Computed values

Rb2ZnZrSeS3 (No. 8) (elements: metals) was studied in DFT-r2SCAN, where its minimum site-exchange energy of two unlike atoms equals 1.83 eV.
Within DFT-r2SCAN, MgTa2N3 (No. 193) is found to have a minimum site-exchange energy of two unlike atoms of 0.91 eV.
Within DFT-r2SCAN, Fe2VAl (No. 225) is found to have a minimum site-exchange energy of two unlike atoms of 0.77 eV.
Within r²SCAN+rVV10, Tl2ZrTe3 (No. 12) (elements: metals) is found to have a minimum site-exchange energy of two unlike atoms of 0.98 eV.